First-principles data

1. Zr2SO [P-6m2, No. 187]: optB88-vdW cell volume 60.45 Å³, number of atoms in the cell 4, volume per atom 15.11 Å³
2. KCu3Te2 [C2/m, No. 12]: r²SCAN+rVV10 unit cell volume (24 atoms) 549.8 Å³
3. AsSI [C2/m, No. 12]: rVV10 conventional cell volume (Z = 4) 341.9 Å³
4. Mg2NiRhGe2 [Ibam, No. 72]: DFT-r2SCAN unit cell volume (Z = 4) 390.2 Å³
5. AgPbBiF6 [P-31c]: DFT-r2SCAN conventional cell volume 333.4 Å³, number of formula units Z 2
6. Ta2NbP3 [Amm2]: SevenNet-0 (machine-learned potential) unit cell volume (Z = 2) 192.3 Å³
7. Co2AuSn4 [R-3m]: DFT-PBEsol volume of the conventional unit cell (hexagonal axes, 21 atoms) 398.9 Å³, volume per atom 18.99 Å³
8. CaZnGeSb2 [P-6m2, No. 187]: DFT (LDA) unit-cell volume (10 atoms) 270.7 Å³, volume per atom 27.07 Å³
9. NaV2F6 [P4/nbm, No. 125]: DFT-r2SCAN volume of the unit cell 238.0 Å³, number of formula units Z 2
10. Sr2HfZrO6 [P4/mmm]: DFT-PBEsol conventional cell volume 139.8 Å³, number of formula units Z 1
11. ordered KSn0.5Ge0.5Br3 [R3, No. 146]: r²SCAN+rVV10 volume of the unit cell (hexagonal axes) 1057 Å³, number of atoms in the cell 30
12. Nb2C [Pbcn, No. 60]: DFT-r2SCAN cell volume V 168.5 Å³, number of formula units Z 4
13. V5SiB2 T2 phase: DFT-r2SCAN unit cell volume 354.2 Å³, number of atoms in the cell 32
14. C4F4S3 [P-1, No. 2]: r²SCAN+D3(BJ) cell volume 347.1 Å³, number of formula units Z 2
15. Ti4Cr2Ge5 [Ibam, No. 72]: DFT-PBEsol conventional cell volume (44 atoms) 631.8 Å³
16. LaZnGa [P4/nmm, No. 129]: PET-OMAD-S (machine-learned potential) unit-cell volume 132.3 Å³, number of formula units Z 2
17. Ga7P3As2Sb2 [R3m, No. 160]: DFT-r2SCAN unit-cell volume (hexagonal axes) 978.8 Å³, number of formula units Z 3
18. FeCoSi [Pnma]: PET-OMat-S (machine-learned potential) volume of the unit cell (Z = 4) 135.3 Å³
19. GaAl2BSb4 [Imm2]: DFT-PBEsol unit cell volume 412.7 Å³, number of atoms in the cell 16
20. KIrSi [P4/nmm, No. 129]: optB86b-vdW unit cell volume 137.4 Å³, number of atoms in the cell 6
21. rock-salt YAs [Fm-3m]: DFT-PBE unit cell volume (Z = 4) 198.2 Å³
22. KOCN [Ima2, No. 46]: DFT-r2SCAN unit-cell volume 254.9 Å³, number of formula units Z 4
23. cubic WC: DFT-PBEsol unit cell volume (Z = 4) 82.07 Å³
24. CsRb2YBr6 [P2_1, No. 4]: r²SCAN+rVV10 cell volume V (20 atoms) 781.4 Å³